First-principles data

## orthorhombic TiTaO4 (Cmmm)
r²SCAN+U results
mean Bader basin volume (Ti): 8.2 Å³
mean Bader basin volume (Ta): 9.1 Å³
mean Bader basin volume (O): 12.9 Å³

## monoclinic KIn5Cl6 (C2/m)
r²SCAN+rVV10 results
mean Bader basin volume (K): 20.0 Å³
mean Bader basin volume (In): 29.2 Å³
mean Bader basin volume (Cl): 31.6 Å³

## PdPtAgSn (F-43m)
DFT (r2SCAN) results
mean Bader basin volume (Pd): 16.6 Å³
mean Bader basin volume (Pt): 19.7 Å³
mean Bader basin volume (Ag): 15.1 Å³
mean Bader basin volume (Sn): 15.9 Å³

## monoclinic Ba2AsTe5 (Cm)
r²SCAN+rVV10 results
mean Bader basin volume (Ba): 29.1 Å³
mean Bader basin volume (As): 25.3 Å³
mean Bader basin volume (Te): 41.4 Å³

## paraelectric LiNbO3
DFT (r2SCAN) results
mean Bader basin volume (Li): 3.3 Å³
mean Bader basin volume (Nb): 8.8 Å³
mean Bader basin volume (O): 13.7 Å³

## orthorhombic LiVO2(TeO3) (P212121)
DFT (r2SCAN) results
mean Bader basin volume (Li): 3.2 Å³
mean Bader basin volume (V): 7.2 Å³
mean Bader basin volume (Te): 17.2 Å³
mean Bader basin volume (O): 14.9 Å³

## monoclinic HfFeZn11 (C2/m)
DFT (r2SCAN) results
mean Bader basin volume (Hf): 16.4 Å³
mean Bader basin volume (Fe): 13.0 Å³
mean Bader basin volume (Zn): 14.3 Å³

## orthorhombic Ca6PtAg (Amm2)
DFT (r2SCAN) results
mean Bader basin volume (Ca): 23.4 Å³
mean Bader basin volume (Pt): 57.2 Å³
mean Bader basin volume (Ag): 62.4 Å³